Simulation summary

Cd4Al6MoO16 (space group I-43m) by DFT (r2SCAN) -> mean atomic volume 14.5 Å³/atom
C8H12Cl6N4O2Re (space group P21/c) by r²SCAN+rVV10 -> spontaneous magnetization 0.086 T
TaTi5C3 (space group R3) by DFT-PBEsol -> softest optical mode frequency at q = 0 (negative if unstable) 170.7 cm-1
Y2MnIr4Si3 (space group P-4m2) by DFT (r2SCAN) -> PDOS(EF) of yttrium 4d orbitals per eV per atom of Y 0.60, PDOS(EF) of manganese 3d orbitals per eV per atom of Mn 0.41, PDOS(EF) of iridium 5d orbitals per eV per atom of Ir 0.32, PDOS(EF) of silicon 3p orbitals per eV per atom of Si 0.34